Computed values

r2SCAN gives LaPtGa [Pnma, orthorhombic] a width of the photon-energy range with hyperbolic dispersion of 0.00 eV and an average imaginary part of the interband relative permittivity (800–2500 nm) of 50.

r2SCAN predicts that Sr$_2$RhCu$_3$Sb$_4$ [P$\bar{4}$m2, tetragonal] has a width of the photon-energy range with hyperbolic dispersion of 0.00 eV and an average imaginary part of the interband relative permittivity (800–2500 nm) of 34.

r2SCAN predicts that Sc$_4$TiCu$_5$ [P4/mmm, tetragonal] has a width of the photon-energy range with hyperbolic dispersion of 0.00 eV and an average imaginary part of the interband relative permittivity (800–2500 nm) of 26.

r2SCAN predicts that Sc3Ag2In3 [P-62m] has a width of the photon-energy range with hyperbolic dispersion of 0.00 eV and an average imaginary part of the interband relative permittivity (800–2500 nm) of 34.

r2SCAN gives Mg2Ni2RhZn5 [P4/mbm] a width of the photon-energy range with hyperbolic dispersion of 0.00 eV and an average imaginary part of the interband relative permittivity (800–2500 nm) of 29.

r2SCAN predicts that Sc$_2$ZrGa$_2$ [P4/mbm, tetragonal] has a width of the photon-energy range with hyperbolic dispersion of 0.00 eV and an average imaginary part of the interband relative permittivity (800–2500 nm) of 28.

r2SCAN gives Sc$_8$CN$_3$ [R$\bar{3}$m, rhombohedral] a width of the photon-energy range with hyperbolic dispersion of 0.03 eV and an average imaginary part of the interband relative permittivity (800–2500 nm) of 16.

r2SCAN predicts that Sc$_5$MgAu$_4$ [P4/mmm, tetragonal] has a width of the photon-energy range with hyperbolic dispersion of 0.00 eV and an average imaginary part of the interband relative permittivity (800–2500 nm) of 24.

r2SCAN gives La$_6$PtAg$_5$ [Cmmm, orthorhombic] a width of the photon-energy range with hyperbolic dispersion of 0.00 eV and an average imaginary part of the interband relative permittivity (800–2500 nm) of 26.

r2SCAN predicts that Ni$_2$TiGa [P6$_3$/mmc, hexagonal] has a width of the photon-energy range with hyperbolic dispersion of 0.29 eV and an average imaginary part of the interband relative permittivity (800–2500 nm) of 31.

r2SCAN predicts that Mg$_3$CuGa$_3$ [C2/m, monoclinic] has a width of the photon-energy range with hyperbolic dispersion of 0.00 eV and an average imaginary part of the interband relative permittivity (800–2500 nm) of 40.

r2SCAN predicts that Nb5PdPt4 [P4/mmm] has a width of the photon-energy range with hyperbolic dispersion of 0.00 eV and an average imaginary part of the interband relative permittivity (800–2500 nm) of 35.

r2SCAN predicts that Sc$_5$Pd$_2$ [Ibam, orthorhombic] has a width of the photon-energy range with hyperbolic dispersion of 0.00 eV and an average imaginary part of the interband relative permittivity (800–2500 nm) of 32.

r2SCAN predicts that Sr$_2$Ag$_4$ZnSn$_3$ [P$\bar{4}$m2, tetragonal] has a width of the photon-energy range with hyperbolic dispersion of 0.00 eV and an average imaginary part of the interband relative permittivity (800–2500 nm) of 32.

r2SCAN+rVV10 gives Cs3Ag2CaCl9 [P-3m1] a width of the photon-energy range with hyperbolic dispersion of 0.09 eV and an average imaginary part of the interband relative permittivity (800–2500 nm) of 7.4.

r2SCAN predicts that Sr$_2$Ag$_4$ZnAl$_3$ [P$\bar{4}$m2, tetragonal] has a width of the photon-energy range with hyperbolic dispersion of 0.00 eV and an average imaginary part of the interband relative permittivity (800–2500 nm) of 36.